Pt2AuAl (P4/mmm) by r²SCAN => plasma energy 7.14 eV, √⟨v_F²⟩ 11.3 ×10⁵ m/s, ρ·λ 11.1 ×10⁻¹⁶ Ω m², smallest intraband plasma frequency 6.64 eV, largest principal plasma frequency 8.06 eV, ρ × λ (best axis) 8.48 ×10⁻¹⁶ Ω m²
NbCoZn (P-62m) by r²SCAN => plasma energy 2.01 eV, √⟨v_F²⟩ 2.35 ×10⁵ m/s, ρ·λ 31.2 ×10⁻¹⁶ Ω m², smallest intraband plasma frequency 1.94 eV, largest principal plasma frequency 2.14 eV, ρ × λ (best axis) 27.7 ×10⁻¹⁶ Ω m²
BaMgPdSn2 (P4/nmm) by r²SCAN => plasma energy 4.11 eV, √⟨v_F²⟩ 6.22 ×10⁵ m/s, ρ·λ 19.0 ×10⁻¹⁶ Ω m², smallest intraband plasma frequency 2.92 eV, largest principal plasma frequency 4.59 eV, ρ × λ (best axis) 15.2 ×10⁻¹⁶ Ω m²
Sc4Ni2RhCu (R-3m) by r²SCAN => plasma energy 4.98 eV, √⟨v_F²⟩ 5.19 ×10⁵ m/s, ρ·λ 10.9 ×10⁻¹⁶ Ω m², smallest intraband plasma frequency 4.90 eV, largest principal plasma frequency 5.01 eV, ρ × λ (best axis) 10.8 ×10⁻¹⁶ Ω m²
Heusler Co2VGa by r²SCAN => plasma energy 2.81 eV, √⟨v_F²⟩ 3.59 ×10⁵ m/s, ρ·λ 22.6 ×10⁻¹⁶ Ω m², current spin polarization 100 %
TiTa2Se2S4 (P3m1) by r²SCAN+rVV10 => plasma energy 1.65 eV, √⟨v_F²⟩ 2.51 ×10⁵ m/s, ρ·λ 53.6 ×10⁻¹⁶ Ω m², smallest intraband plasma frequency 0.30 eV, largest principal plasma frequency 2.00 eV, ρ × λ (best axis) 36.6 ×10⁻¹⁶ Ω m²
YIr2Si (I41/amd) by r²SCAN => plasma energy 2.51 eV, √⟨v_F²⟩ 3.64 ×10⁵ m/s, ρ·λ 29.5 ×10⁻¹⁶ Ω m², smallest intraband plasma frequency 2.13 eV, largest principal plasma frequency 2.68 eV, ρ × λ (best axis) 26.3 ×10⁻¹⁶ Ω m²
Sr2Pd2Al (Fdd2) by r²SCAN => plasma energy 2.44 eV, √⟨v_F²⟩ 3.13 ×10⁵ m/s, ρ·λ 30.3 ×10⁻¹⁶ Ω m², smallest intraband plasma frequency 1.98 eV, largest principal plasma frequency 2.91 eV, ρ × λ (best axis) 21.7 ×10⁻¹⁶ Ω m²
Li8HgGa2 (R-3m) by r²SCAN => plasma energy 5.72 eV, √⟨v_F²⟩ 7.65 ×10⁵ m/s, ρ·λ 12.1 ×10⁻¹⁶ Ω m², smallest intraband plasma frequency 5.70 eV, largest principal plasma frequency 5.74 eV, ρ × λ (best axis) 11.9 ×10⁻¹⁶ Ω m²
ZrTaSe4 (P2/m) by r²SCAN+rVV10 => plasma energy 3.40 eV, √⟨v_F²⟩ 5.44 ×10⁵ m/s, ρ·λ 23.7 ×10⁻¹⁶ Ω m², smallest intraband plasma frequency 1.13 eV, largest principal plasma frequency 4.33 eV, ρ × λ (best axis) 15.0 ×10⁻¹⁶ Ω m²
CePuAl4 (F-43m) by r²SCAN => plasma energy 3.53 eV, √⟨v_F²⟩ 3.82 ×10⁵ m/s, ρ·λ 17.8 ×10⁻¹⁶ Ω m², current spin polarization -53 %
Ca3YSe4 (Cmmm) by r²SCAN+rVV10 => plasma energy 3.43 eV, √⟨v_F²⟩ 6.85 ×10⁵ m/s, ρ·λ 29.0 ×10⁻¹⁶ Ω m², smallest intraband plasma frequency 3.21 eV, largest principal plasma frequency 3.68 eV, ρ × λ (best axis) 26.1 ×10⁻¹⁶ Ω m²
Y2RhAgAl4 (Amm2) by r²SCAN => plasma energy 3.57 eV, √⟨v_F²⟩ 4.82 ×10⁵ m/s, ρ·λ 20.1 ×10⁻¹⁶ Ω m², smallest intraband plasma frequency 2.54 eV, largest principal plasma frequency 4.60 eV, ρ × λ (best axis) 12.7 ×10⁻¹⁶ Ω m²
Mn3Co8Si5 (Pm-3m) by r²SCAN => plasma energy 3.69 eV, √⟨v_F²⟩ 5.36 ×10⁵ m/s, ρ·λ 20.7 ×10⁻¹⁶ Ω m², current spin polarization 100 %
CaSc3Fe (Pm-3m) by r²SCAN => plasma energy 3.09 eV, √⟨v_F²⟩ 3.53 ×10⁵ m/s, ρ·λ 18.7 ×10⁻¹⁶ Ω m², current spin polarization 25 %
TiV3Zn2C2 (P3m1) by r²SCAN => plasma energy 2.49 eV, √⟨v_F²⟩ 2.14 ×10⁵ m/s, ρ·λ 18.9 ×10⁻¹⁶ Ω m², smallest intraband plasma frequency 2.03 eV, largest principal plasma frequency 2.69 eV, ρ × λ (best axis) 16.4 ×10⁻¹⁶ Ω m²